Calculated properties

Calculations on RuDyAsO (P4/nmm) with PBEsol yield a unit cell volume (Z = 2) of 127.5 Å³.

With r²SCAN+U, we obtain for V2Ni2SrO8 (R-3) a cell volume (hexagonal axes) of 465.3 Å³ and a number of formula units Z of 3.

Calculations on TiSiC2 (P63mc) with LDA yield a cell volume (Z = 2) of 90.30 Å³ and a volume per atom of 11.29 Å³.

With HSE06, we obtain for Zn4Se2STe (I-42m) a unit cell volume of 377.9 Å³, a number of formula units Z of 2 and a volume per atom of 23.62 Å³.

Calculations on InCuNiPd (I-4m2) with optB88-vdW yield a cell volume V (Z = 2) of 117.4 Å³.

With PET-OMat-S (machine-learned potential), we obtain for Al4Ni2Ru2Mo (P3m1) a cell volume of 142.2 Å³ and a number of formula units Z of 1.

Calculations on hcp titanium with PET-OMat-S (machine-learned potential) yield a cell volume V of 34.66 Å³, a number of atoms in the cell of 2 and a volume per atom of 17.33 Å³.

With r2SCAN, we obtain for TlLaO3 (R-3) a volume of the conventional unit cell (hexagonal axes) of 478.8 Å³ and a number of atoms in the cell of 30.

Calculations on Ga2Sr5As6 (Pbam) with r²SCAN+rVV10 yield a conventional cell volume of 699.7 Å³, a number of formula units Z of 2 and a volume per atom of 26.91 Å³.

Calculations on Ti2Zr2C3 (C2/m) with r2SCAN yield a unit-cell volume of 187.6 Å³ and a number of atoms in the cell of 14.

Calculations on Sn2SSe (P4/mmm) with optB88-vdW yield a cell volume V of 109.8 Å³, a number of atoms in the cell of 4 and a volume per atom of 27.45 Å³.

Calculations on tellurium (Pm-3m) with PET-OMAD-S (machine-learned potential) yield a unit cell volume of 31.12 Å³ and a number of atoms in the cell of 1.

With r2SCAN, we obtain for MnYGe (P4/nmm) a volume of the unit cell of 120.2 Å³, a number of formula units Z of 2 and a volume per atom of 20.03 Å³.

Calculations on AlGaB2N4 (R3m) with PET-OMAD-S (machine-learned potential) yield a cell volume (hexagonal axes) of 200.8 Å³, a number of formula units Z of 3 and a volume per atom of 8.366 Å³.

With rev-vdW-DF2, we obtain for Zn3CdS4 (P4mm) a cell volume of 169.0 Å³ and a number of formula units Z of 1.

With r²SCAN+rVV10, we obtain for Ru2NaKAs2 (P4mm) a volume of the conventional unit cell (6 atoms) of 127.5 Å³.